{"formula": "Ba₄Bi₂P", "sg": "C2/m, no. 12", "xc": "r²SCAN+rVV10", "incompressibility [GPa]": 27}
{"formula": "PrRhS₃", "sg": "Cmcm, no. 63", "xc": "r2SCAN meta-GGA", "incompressibility [GPa]": 110}
{"formula": "BeCdTe₄Zn₂", "sg": "Pm, no. 6", "xc": "DFT (PBEsol)", "incompressibility [GPa]": 50}
{"formula": "Ni₂Ru", "sg": "C2/m, no. 12", "xc": "r2SCAN meta-GGA", "incompressibility [GPa]": 245}
{"formula": "Sc3Ru", "sg": "Cmcm", "xc": "r2SCAN meta-GGA", "incompressibility [GPa]": 74}
{"formula": "SrZn4Si3", "sg": "P4/mmm", "xc": "r2SCAN meta-GGA", "incompressibility [GPa]": 76}
{"formula": "Y2ZrRhPt2Zn3", "sg": "Amm2", "xc": "r2SCAN meta-GGA", "incompressibility [GPa]": 119}
{"formula": "WRh2Pd", "sg": "Pmmn", "xc": "r2SCAN meta-GGA", "incompressibility [GPa]": 288}
{"formula": "TaVB3", "sg": "Cmcm", "xc": "r2SCAN meta-GGA", "incompressibility [GPa]": 293}
{"formula": "YInSe3", "sg": "R3m", "xc": "r²SCAN+D4", "incompressibility [GPa]": 33}
{"formula": "PtSSe₃Ta", "sg": "P3m1, no. 156", "xc": "r²SCAN+D3(BJ)", "incompressibility [GPa]": 43}
{"formula": "Y5RhZn4", "sg": "P4/mmm", "xc": "r2SCAN meta-GGA", "incompressibility [GPa]": 73}
{"formula": "Ge₄HfZr", "sg": "Amm2, no. 38", "xc": "r2SCAN meta-GGA", "incompressibility [GPa]": 119}
{"formula": "Au₃Ta", "sg": "Pmmn, no. 59", "xc": "DFT (PBEsol)", "incompressibility [GPa]": 207}
{"formula": "BMgRh₃", "sg": "Pm3̄m, no. 221", "xc": "HSE06 hybrid DFT", "incompressibility [GPa]": 200}
{"formula": "Pt₂Sr₃Zn₃", "sg": "Cmcm, no. 63", "xc": "r2SCAN meta-GGA", "incompressibility [GPa]": 48}
{"formula": "Sc3GeN", "sg": "Pm-3m", "xc": "PET-OMat-S (machine-learned potential)", "incompressibility [GPa]": 107}
{"formula": "AuBaSn", "sg": "Imm2, no. 44", "xc": "r2SCAN meta-GGA", "incompressibility [GPa]": 47}
{"formula": "NbCuSn", "sg": "Pnma", "xc": "DFT (PBEsol)", "incompressibility [GPa]": 150}
{"formula": "As₂CuMg₂O₈", "sg": "P1̄, no. 2", "xc": "r2SCAN meta-GGA", "incompressibility [GPa]": 80}
{"formula": "Ti3GeO8", "sg": "Cmmm", "xc": "r²SCAN+rVV10", "incompressibility [GPa]": 245}
{"formula": "MgAs4O8", "sg": "P-1", "xc": "MACE-MPA-0 (machine-learned potential)", "incompressibility [GPa]": 33}
{"formula": "Sc3Ti", "sg": "Imm2", "xc": "r2SCAN meta-GGA", "incompressibility [GPa]": 63}
{"formula": "Ca₃F₂Ge", "sg": "Cmcm, no. 63", "xc": "DFT (PBEsol)", "incompressibility [GPa]": 45}